compound; symmetry; case; method; remark; result
Ba₂PbS₃; P3̄m1, #164; -; PET-MAD-S 1.6 (machine-learned potential); -; wavenumber of the lowest-lying optical phonon at the Brillouin zone centre (negative if imaginary) 31.47 cm-1
Sc₃PtSi₃; Pnma, #62; dilute B dopant on a Si site (BSi); r2SCAN meta-GGA; -; "solution enthalpy at the solid solubility limit 0.64 eV; solute-induced volume change -9.1 Å³ per solute atom"
BaCuSn; P6̄m2, #187; -; SevenNet-0 (machine-learned potential); -; wavenumber of the lowest-lying optical phonon at the Brillouin zone centre (negative if imaginary) 59.04 cm-1
Zn₂Co; C2/m, #12; -; PBEsol+DMFT; -; "largest local d moment surviving at long times in the paramagnet 0.208 Bohr magnetons; largest instantaneous d-shell magnetic moment 1.331 Bohr magnetons; quasiparticle mass renormalisation 1.468"
Ti₂Ta₅Nb₅; C2/m, #12; -; r2SCAN meta-GGA; -; "mean atoms-in-molecules (AIM) basin volume for Ti 12.0 Å3; mean atoms-in-molecules (AIM) basin volume for Ta 19.9 Å3; mean atoms-in-molecules (AIM) basin volume for Nb 18.3 Å3"
TlLa₄AlTiTa₄O₂₀; P1̄, #2; -; r2SCAN meta-GGA; -; "density 6.72 g/cm^3; crystal binding energy relative to isolated atoms 6.98 eV per atom"
Cs₄(HSeO₄)₂(H₃AsO₄)(SeO₄); P2₁, #4; -; r2SCAN meta-GGA; -; second-order elastic constant C46 -1.6 GPa
Fe₄Ni₂GeSi; P4̄m2, #115; -; r2SCAN meta-GGA; -; "principal component of the electric field gradient at the nickel site -0.09 ×10²¹ V/m²; asymmetry parameter of the electric field gradient at Ni 0.25; magnitude of CQ(Ni) 0.361 MHz; frequency of the uppermost Ni NQR line 0.182 MHz; principal component of the electric field gradient at the germanium site 0.01 ×10²¹ V/m²; principal component of the electric field gradient at the silicon site 0.05 ×10²¹ V/m²"
Cu₂MnSbO₄; P3̄m1, #164; -; HSE06 hybrid DFT; -; calculated band-gap energy 0.00 eV
ScCrF₆; Fm3̄m, #225; -; HSE06 hybrid DFT; -; max. abs. magnetic moment per Cr atom (within atomic spheres) 2.43 Bohr magnetons
Cs₃Pd₂Br₇; I4/mmm, #139; -; r²SCAN+rVV10; -; V/N 32.2 Å³/atom
pyrochlore Sc2Si2O7; Fd-3m; at 2 GPa; r2SCAN meta-GGA; doubtful: two programs disagree under PBEsol; wavenumber of the lowest-lying optical phonon at the Brillouin zone centre (negative if imaginary) 24.49 cm-1
TlAcI; R3̄m, #166; at 300 K; r²SCAN+rVV10; -; "median mean free path of heat-carrying phonons 34 nm; median speed of heat-carrying phonons 1.1 km s⁻¹; median τph (heat carriers) 27 ps"
Rh₅Ir₄; I4/mmm, #139; -; r2SCAN meta-GGA; -; "interband ε2 at 0.5 eV 173; interband ε2 at 0.75 eV 83; interband ε2 at 1 eV 59; interband ε2 at 1.25 eV 48; interband ε2 at 1.5 eV 47; interband ε2 at 2 eV 37"
La3SbO; Pm-3m; -; HSE06 hybrid DFT; -; calculated band-gap energy 0.00 eV
spinel CoFe2O4; Fd-3m; -; GW (G0W0@HSE06); -; calculated band-gap energy 2.39 eV
KTb(CO₃)₂; C2/c, #15; -; r2SCAN meta-GGA; -; "effective hole mass 13° away from the [101] direction 2.2 m₀; b-axis hole mass mh,b 3.0 m₀; effective hole mass 2° away from the [101̄] direction 14 m₀"
IrPd2Zn3Ga3; P-62m; -; r2SCAN meta-GGA; -; DOS at EF with SOC 0.27 per eV per atom
HfNb₃O₆; R3̄, #148; -; r2SCAN meta-GGA; -; average electron effective mass 5.40 m₀
Ba6RhS2Br3; C2/m; -; r²SCAN+rVV10; -; "energy above the ground-state hull 16 meV per atom; crystal binding energy relative to isolated atoms 4.31 eV per atom; density 4.87 g/cm^3"
Fe₃(BO₃)₂; Pnnm, #58; -; r²SCAN+U; -; "second-order elastic constant C11 266 GPa; second-order elastic constant C12 106 GPa; second-order elastic constant C13 100 GPa; second-order elastic constant C22 220 GPa; second-order elastic constant C23 87.5 GPa; second-order elastic constant C33 229 GPa"
YN₁₋ₓSₓ (x = 0.5); Fm3̄m, #225; random-alloy phase; r2SCAN meta-GGA; -; formation energy -2.03 eV per atom
monoclinic SiP2O7; P21/c; -; r²SCAN shifted to the HSE06 gap; -; "RI (long-wavelength limit) 1.60; ε∞ 2.57; real part of the complex refractive index at 589 nm 1.61; birefringence Δn at long wavelengths 0.009; 589 nm birefringence 0.009; constringence 97"
Cr₅Si₃; I4/mcm, #140; -; r2SCAN meta-GGA; -; K0 139 GPa